DFT results

Formula, Space group, Functional, Result
AuAsS, Pca21, r²SCAN and r²SCAN+rVV10, high-frequency dielectric constant 14.2; ionic contribution to the dielectric constant 1.98; real part of the refractive index 3.77; refractive index anisotropy (Δn) 1.328; sub-bandgap reflectance 0.337; α_el 12.8 Å³ per formula unit
Pu2Na3SbSe6, C2/m, r²SCAN+rVV10 shifted to the HSE06 gap, high-frequency dielectric constant 6.51; direct absorption coefficient at 589 nm 0.00 per μm
MgSnF4, P-1, HSE06 hybrid DFT, high-frequency dielectric constant 2.82; real part of the refractive index 1.68; refractive index anisotropy (Δn) 0.126; sub-bandgap reflectance 0.064; α_el 7.22 Å³ per formula unit
SrZn(OH)4·H2O, P-1, HSE06 hybrid DFT, high-frequency dielectric constant 2.43; real part of the refractive index 1.56; refractive index anisotropy (Δn) 0.021; sub-bandgap reflectance 0.048; α_el 10.0 Å³ per formula unit